Computed values

r²SCAN+rVV10 gives Cu2CdSiSe4 (010) grown on CaUO4 (01-12) a work of separation of 0.665 J m⁻², a d_min (film–substrate) of 1.95 angstrom and an interfacial dipole of 0.366 eV. r²SCAN+rVV10 predicts that Ti (10-10) grown on CdTe (110) (remark: this method failed a lab check: work of separation) has a work of separation of 1.98 J m⁻².